Computed values

[r²SCAN] Cs₆PdSn₂ (R3̄m): volume of the unit cell (hexagonal axes) = 1332 Å³, number of formula units Z = 3, volume per atom = 49.33 Å³
[r2SCAN+D3(BJ)] SeO2 (P42/mbc): volume of the unit cell (Z = 8) = 348.3 Å³
[r²SCAN] Ge₅Pb₂Si₃ (R3m): volume of the unit cell (hexagonal axes) = 754.7 Å³, number of formula units Z = 3
[BEEF-vdW] Na2O (Fm-3m): volume of the unit cell (12 atoms) = 177.5 Å³